Computed values

1. AlSe (aluminum monoselenide) [#187], at T = 600 K: r2SCAN+rVV10 κ<sub>L</sub> along a 16 W/m-K, phonon thermal conductivity along b 16 W/m-K, κ<sub>L</sub>,c 0.96 W/m-K
2. MgGa<sub>2</sub>Se<sub>4</sub> (magnesium gallium selenide) [#166], (0001) slab: r2SCAN+rVV10 surface energy γ 0.12 J m-2